| compound | space group | theory | result |
|---|---|---|---|
| CaAlSn | P63/mmc | DFT-r2SCAN | mean Bader charge (Ca) 1.35 e; mean Bader charge (Al) 0.56 e; mean Bader charge (Sn) -1.91 e |
| monoclinic FePd2Te6 | C2/m, no. 12 | r2SCAN+rVV10 | mean Bader charge (Fe) 0.55 e; mean Bader charge (Pd) -0.16 e; mean Bader charge (Te) -0.04 e |
| RbKIn2Cl4 | P2/m | r2SCAN+rVV10 | mean Bader charge (Rb) 0.84 e; mean Bader charge (K) 0.85 e; mean Bader charge (In) 0.78 e; mean Bader charge (Cl) -0.81 e |
| MoFeNi | C2/m | DFT-r2SCAN | mean Bader charge (Mo) 0.39 e; mean Bader charge (Fe) 0.03 e; mean Bader charge (Ni) -0.42 e |
| monoclinic Fe3NiRh6 | P21/m, no. 11 | DFT-r2SCAN | mean Bader charge (Fe) 0.69 e; mean Bader charge (Ni) 0.15 e; mean Bader charge (Rh) -0.37 e |
| tetragonal Sr2Rh3AgBi4 | P-4m2, no. 115 | r2SCAN+rVV10 | mean Bader charge (Sr) 1.42 e; mean Bader charge (Rh) -0.77 e; mean Bader charge (Ag) -0.27 e; mean Bader charge (Bi) -0.06 e |
| cubic KNa2Bi | Fm-3m, no. 225 | r2SCAN+rVV10 | mean Bader charge (K) 0.68 e; mean Bader charge (Na) 0.77 e; mean Bader charge (Bi) -2.22 e |
| trigonal Rb2LiCoH6 | P-3m1, no. 164 | DFT-r2SCAN | mean Bader charge (Rb) 0.81 e; mean Bader charge (Li) 0.87 e; mean Bader charge (Co) 0.42 e; mean Bader charge (H) -0.48 e |
| Gd3AgSnS7 | P63 | DFT-r2SCAN | mean Bader charge (Ag) 0.28 e; mean Bader charge (Gd) 1.97 e; mean Bader charge (Sn) 1.62 e; mean Bader charge (S) -1.11 e |
| Na3LiPu2O6 | C2/m | r2SCAN+U | mean Bader charge (Na) 0.87 e; mean Bader charge (Li) 0.92 e; mean Bader charge (Pu) 2.33 e; mean Bader charge (O) -1.36 e |
| NbVCoPt | Pmmm | DFT-r2SCAN | mean Bader charge (Nb) 1.02 e; mean Bader charge (V) 0.96 e; mean Bader charge (Co) -0.36 e; mean Bader charge (Pt) -1.63 e |
| anglesite (lead sulfate) | - | DFT-r2SCAN | mean Bader charge (Pb) 1.62 e; mean Bader charge (S) 4.06 e; mean Bader charge (O) -1.42 e |
| Ac2ScMoO6 | P21/c | r2SCAN+U | mean Bader charge (Sc) 2.06 e; mean Bader charge (Ac) 2.26 e; mean Bader charge (Mo) 1.91 e; mean Bader charge (O) -1.42 e |
| orthorhombic Sr4PS2 | Cmcm, no. 63 | r2SCAN+rVV10 | mean Bader charge (Sr) 1.39 e; mean Bader charge (P) -2.09 e; mean Bader charge (S) -1.57 e |
| rhombohedral Li3Tl3PtO8 | R-3m, no. 166 | DFT-r2SCAN | mean Bader charge (Li) 0.91 e; mean Bader charge (Tl) 1.50 e; mean Bader charge (Pt) 1.60 e; mean Bader charge (O) -1.10 e |
| trigonal Hf4In2BN | P-3m1, no. 164 | DFT-r2SCAN | mean Bader charge (Hf) 1.52 e; mean Bader charge (In) -0.91 e; mean Bader charge (B) -2.19 e; mean Bader charge (N) -2.05 e |
| cubic AgCdCr4Se8 | F-43m, no. 216 | DFT-r2SCAN | mean Bader charge (Ag) 0.36 e; mean Bader charge (Cd) 0.81 e; mean Bader charge (Cr) 1.26 e; mean Bader charge (Se) -0.78 e |
| rhombohedral Mg2Rh3Sn2 | R-3m, no. 166 | DFT-r2SCAN | mean Bader charge (Mg) 1.55 e; mean Bader charge (Rh) -1.31 e; mean Bader charge (Sn) 0.41 e |
| D022 zirconium trialuminide | - | DFT-r2SCAN | mean Bader charge (Zr) 0.88 e; mean Bader charge (Al) -0.29 e |
| hexagonal ordered CaMg0.5Zn1.5 | P63/mmc, no. 194 | DFT-r2SCAN | mean Bader charge (Ca) 1.28 e; mean Bader charge (Mg) 1.12 e; mean Bader charge (Zn) -1.23 e |
| Zr3Ir2Cu | Cmmm | DFT-r2SCAN | mean Bader charge (Zr) 1.61 e; mean Bader charge (Ir) -1.94 e; mean Bader charge (Cu) -0.95 e |
| Ni15Cu4Ga | P4/mmm | DFT-r2SCAN | mean Bader charge (Ni) -0.04 e; mean Bader charge (Cu) 0.05 e; mean Bader charge (Ga) 0.46 e |
| cubic Li6NiF8 | Fm-3m, no. 225 | r2SCAN+U | mean Bader charge (Li) 0.92 e; mean Bader charge (Ni) 1.42 e; mean Bader charge (F) -0.86 e |
| tetragonal Fr2NiF5 | P4/mmm, no. 123 | r2SCAN+U | mean Bader charge (Fr) 0.95 e; mean Bader charge (Ni) 1.72 e; mean Bader charge (F) -0.72 e |
| CaYPt | Pnma | DFT-r2SCAN | mean Bader charge (Ca) 1.32 e; mean Bader charge (Y) 1.47 e; mean Bader charge (Pt) -2.79 e |
| BaFeBP2O9 | P-1 | r2SCAN+U | mean Bader charge (Ba) 1.70 e; mean Bader charge (Fe) 2.01 e; mean Bader charge (B) 2.45 e; mean Bader charge (P) 3.88 e; mean Bader charge (O) -1.55 e |
| triclinic Pd4Cu5Sb | P-1, no. 2 | DFT-r2SCAN | mean Bader charge (Pd) -0.34 e; mean Bader charge (Cu) 0.17 e; mean Bader charge (Sb) 0.52 e |
| tetragonal Sc2MgMnC | P4/mmm, no. 123 | DFT-r2SCAN | mean Bader charge (Sc) 1.39 e; mean Bader charge (Mg) -0.06 e; mean Bader charge (Mn) -0.57 e; mean Bader charge (C) -2.15 e |
| triclinic CuAl3Se5 | P1, no. 1 | DFT-r2SCAN | mean Bader charge (Cu) 0.41 e; mean Bader charge (Al) 2.21 e; mean Bader charge (Se) -1.41 e |
| Hg3Ga2I2 | P2/m | r2SCAN+rVV10 | mean Bader charge (Hg) -0.07 e; mean Bader charge (Ga) 0.56 e; mean Bader charge (I) -0.46 e |
| Ni9Al2As | P4/mmm | DFT-r2SCAN | mean Bader charge (Ni) -0.44 e; mean Bader charge (Al) 2.05 e; mean Bader charge (As) -0.15 e |
| Ca2Cr2O7 | P-1 | r2SCAN+U | mean Bader charge (Ca) 1.65 e; mean Bader charge (Cr) 2.12 e; mean Bader charge (O) -1.08 e |